Computed values

compound; symmetry; method; result
Mo3WO12; Cm, monoclinic; PBEsol; cell volume V (32 atoms) 447.1 Å³
BiZnO2F; P4mm, tetragonal; r2SCAN+rVV10; "cell volume V 70.65 Å³; number of formula units Z 1"
cobalt diphosphide; P21/c, monoclinic; MS2; "cell volume V (12 atoms) 154.9 Å³; volume per atom 12.91 Å³"
chalcopyrite cadmium germanium arsenide; -; LDA; cell volume V (16 atoms) 389.2 Å³
Sc2TiN3; Cmcm, orthorhombic; PBEsol; cell volume V (Z = 4) 250.0 Å³
CaMgAgGaSe4; I-4, tetragonal; HSE06; cell volume V (16 atoms) 446.1 Å³
calcium disilicide; Pnma, orthorhombic; PET-MAD-S 1.6 (machine-learned potential); "cell volume V (24 atoms) 544.1 Å³; volume per atom 22.67 Å³"
Nb4Co2C; Fd-3m, cubic; r2SCAN; "cell volume V 1595 Å³; number of atoms in the cell 112; volume per atom 14.24 Å³"
Sr2PtZn3Ge4; P-4m2; r2SCAN; "cell volume V 200.7 Å³; number of atoms in the cell 10"
potassium nitrate phase IV; Pnma, orthorhombic; PET-MAD-S 1.6+D3(BJ) (machine-learned potential); "cell volume V 300.4 Å³; number of formula units Z 4; volume per atom 15.02 Å³"
L10 PdAu; P4/mmm; r2SCAN; "cell volume V 32.32 Å³; number of atoms in the cell 2"
La2AuCuAl6; P4mm, tetragonal; vdW-DF-cx; "cell volume V 201.5 Å³; number of atoms in the cell 10; volume per atom 20.15 Å³"